Within PBEsol, Ti3Sn3N8 (space group No. 174) (remark: doubtful) is found to have a unit cell volume of 212.5 Å³ and a number of formula units Z of 1.
AlSb (space group No. 119) was studied in PBE, where its unit cell volume equals 121.0 Å³, its number of formula units Z equals 2 and its volume per atom equals 30.26 Å³.
Within PBEsol, ZrRh3B (space group No. 221) is found to have a unit cell volume (Z = 1) of 68.44 Å³.
Ba2S3 (space group No. 109) was studied in r2SCAN+rVV10, where its unit cell volume equals 569.4 Å³, its number of atoms in the cell equals 20 and its volume per atom equals 28.47 Å³.
hexagonal close-packed Lu was studied in r2SCAN+D4, where its unit cell volume (2 atoms) equals 58.22 Å³.
Zr3B4 (space group No. 71) was studied in r2SCAN+D3(BJ)-ATM, where its unit cell volume (14 atoms) equals 168.4 Å³.
Fe4Rh3Pd (space group P4/mmm) was studied in r²SCAN, where its unit cell volume equals 108.2 Å³, its number of formula units Z equals 1 and its volume per atom equals 13.53 Å³.
Within r²SCAN, Cu2Mo3Se4 (space group No. 2) is found to have a unit cell volume of 353.3 Å³ and a number of formula units Z of 2.
Cd3Sn3Se5Te (space group No. 12) was studied in PET-OMAD-S (machine-learned potential), where its unit cell volume equals 598.0 Å³ and its number of formula units Z equals 2.
CuHg2GaTeS3 (space group No. 1) was studied in PET-OMat-S (machine-learned potential), where its unit cell volume equals 198.9 Å³ and its number of atoms in the cell equals 8.
V3Zn2 (space group No. 139) was studied in r²SCAN, where its unit cell volume equals 137.2 Å³ and its number of atoms in the cell equals 10.
AcAlN2 (space group No. 14) was studied in r²SCAN, where its unit cell volume (Z = 4) equals 250.7 Å³.